compound, symmetry, functional, result
ordered Ba0.5Sr0.5TiO3, Fm-3m, DFT (PBEsol), volume of the unit cell (40 atoms) 486.4 Å³
Na2MgIn7, P-4m2, DFT (r2SCAN), cell volume 277.1 Å³; number of atoms in the cell 10
NbIrCu, Pnma, DFT (r2SCAN), cell volume V (12 atoms) 178.6 Å³
La6PAs5, C2/m, BEEF-vdW, volume of the conventional unit cell 712.5 Å³; number of atoms in the cell 24; volume per atom 29.69 Å³
pyrite-type SnO2, -, DFT (r2SCAN), volume of the unit cell 133.4 Å³; number of formula units Z 4
CsRb3Cd4O2Se4, P1, DFT (r2SCAN), cell volume 392.9 Å³; number of formula units Z 1
AlSiCN, P3m1, DFT (r2SCAN), unit-cell volume (Z = 1) 41.49 Å³
CoMoS2Se2, Cm, DFT-LDA, unit cell volume (Z = 2) 206.7 Å³
BaMg2S3, Immm, PET-OMAD-S (machine-learned potential), cell volume V (12 atoms) 271.2 Å³
Ga3Al4As7, R3m, DFT (PBEsol), "volume of the conventional unit cell (hexagonal axes, 42 atoms) 956.3 Å³; volume per atom 22.77 Å³"
Cs4TlI4Cl, I4, hybrid DFT (HSE06), unit cell volume (20 atoms) 1089 Å³
Rb2NiMnS4, Fddd, r²SCAN+rVV10, volume of the conventional unit cell 1629 Å³; number of atoms in the cell 64
CoIrPd, Pmmn, DFT (r2SCAN), cell volume V (6 atoms) 81.00 Å³; volume per atom 13.50 Å³
ordered Sn0.5Ge0.1Si0.4, Imm2, DFT (r2SCAN), unit cell volume (20 atoms) 548.2 Å³
Ba15V32Sb2O83(SeO3)15, P1, DFT (r2SCAN), conventional cell volume 2734 Å³; number of formula units Z 1
1T-MoTe2, P-3m1, rVV10, cell volume V 79.76 Å³; number of atoms in the cell 3